First-principles data

[DFT-r2SCAN] CoPdGa (Pnma): unit-cell volume = 162.0 Å³, number of formula units Z = 4
[r²SCAN+rVV10] SnSc₂PbO₆ (No. 146): cell volume V (hexagonal axes) = 387.9 Å³, number of atoms in the cell = 30
[DFT-r2SCAN] SnGeSi₂O₈ (No. 143): cell volume V = 217.7 Å³, number of formula units Z = 1
[DFT-PBEsol] SrInAlTe4 (P4/nbm): cell volume V = 473.1 Å³, number of formula units Z = 2, volume per atom = 33.79 Å³
[r²SCAN+SOC] Hf4GaO8 (F-43m): volume of the conventional unit cell (Z = 4) = 778.9 Å³
[DFT (LDA)] Al₂Fe (No. 70): volume of the conventional unit cell (24 atoms) = 293.3 Å³, volume per atom = 12.22 Å³
[PET-OMAD-S (machine-learned potential)] Ba2PtCu (P21/m): volume of the conventional unit cell (8 atoms) = 232.3 Å³
[DFT-PBEsol] YCaO₂ (No. 123): volume of the unit cell = 53.44 Å³, number of atoms in the cell = 4
[PET-OMat-S (machine-learned potential)] RuMoSi (No. 216): volume of the unit cell = 195.7 Å³, number of formula units Z = 4
[EAM (force field)] TaWCo (P3m1): volume of the unit cell (Z = 1) = 45.82 Å³
[DFT (LDA)] hexagonal Pd2Ge (P-62m): cell volume = 129.7 Å³, number of formula units Z = 3
[DFT-r2SCAN] Y₃O₄I (No. 123): unit cell volume (8 atoms) = 144.3 Å³, volume per atom = 18.04 Å³
[r²SCANh] CuMnO2 (C2/m): cell volume (Z = 2) = 91.44 Å³
[rVV10] Pt₄HfS₄Se₆ (No. 8): conventional cell volume = 664.8 Å³, number of atoms in the cell = 30
[DFT-PBE] NbTaSb₂ (No. 44): unit cell volume = 171.3 Å³, number of formula units Z = 2
[r²SCAN+rVV10] Fr₃Sb (No. 225): cell volume = 805.0 Å³, number of atoms in the cell = 16